GaTiMn2 (space group P4/mmm) / r²SCAN / unscreened plasma energy of free electrons: 3.38 eV / least unscreened plasma energy over polarisations: 2.67 eV / lowest plasmon: 18.19 eV / sunlight absorbed by an opaque piece: 43 % / daylight through a 10 nm film: 22 % / width of hyperbolic range: 0.00 eV
zinc-blende MgSe (space group F-43m) / r²SCAN / volume: 26 Å³ per atom
SrAu2GeS4 (space group I222) / r²SCAN+rVV10 (remark: without LO-TO splitting) / top optical phonon: 376 cm⁻¹
Li2TeO4 (lithium tellurate) (space group P4_122) / r²SCAN / density: 4.51 g/cm³ / energy above competing phases: -51 meV/atom / cohesive energy: 4.08 eV/atom [expt.: density 4.48 g/cm³ (tetragonal, distorted inverse spinel, measured density)]
AgPd14Te (space group Amm2) / r²SCAN / plasma frequency: 2.90 eV / rms Fermi velocity: 2.08 ×10⁵ m/s / resistivity times mean free path: 14.7 ×10⁻¹⁶ Ω m² / lowest plasma frequency: 2.30 eV / highest plasma frequency: 3.18 eV / resistivity times mean free path along best axis: 13.1 ×10⁻¹⁶ Ω m²
ZnNiCa3 (space group C2/m) / r²SCAN / quadrupole coupling size (Zn): 3.31 MHz / highest NQR line (Zn): 0.881 MHz
Rh3Nb2Mg (space group P4/mmm) / r²SCAN / mean Bader charge (Mg): 1.57 e / mean Bader charge (Nb): 1.15 e / mean Bader charge (Rh): -1.29 e
Nb2Rh2InSb (space group I-42d) / r²SCAN / hole Frohlich coupling: 0.171 / hole polaron binding: 5.4 meV / hole polaron mass: 0.35 m_e / mean longitudinal polar phonon: 32 meV
CuAl (11-2) (C2/m) on zinc orthostannate (100) (Imma) [spinel (110)] / r²SCAN+rVV10 / shortest distance across: 1.79 Å / interface dipole: -0.157 eV
Zr3Cu4Ge6 (space group I4/mmm) / r²SCAN / absorption of a small sphere in water (400 to 700 nm): 14 μm²/μm³ / absorption of a small sphere in water (700 to 1350 nm): 4.1 μm²/μm³
(SiO2)0.56(CaO)0.44 glass / r²SCAN+rVV10 (remark: a learned potential made the glass) / harmonic heat capacity (500 K): 0.910 J/(g K) / harmonic heat capacity (600 K): 0.957 J/(g K)
Zr5RbN6 (space group P-3m1) / r²SCAN / density: 6.46 g/cm³ / energy above competing phases: 16 meV/atom / cohesive energy: 6.53 eV/atom / states at Fermi level: 0.24 per eV per atom
ordered ZnSe0.875S0.125 (space group F-43m), interstitial S / r²SCAN with HSE06 band edges / transition level above valence band (+1/0): 0.31 eV / transition level below conduction band (+1/0): 2.16 eV
CaP2O6 (calcium metaphosphate) (space group C2/m) / optPBE-vdW / lowest optical phonon at the zone centre (negative if imaginary): -490.6 cm⁻¹
Sn2Fe8B3 (space group Pmmn) / r²SCAN / net spin moment (with spin-orbit coupling): 18.42 μB per formula unit
SnCoIrSc (space group F-43m) / r²SCAN / lattice constant a: 6.360 Å / density: 10.71 g/cm³ / mean distance to the nearest neighbour: 2.754 Å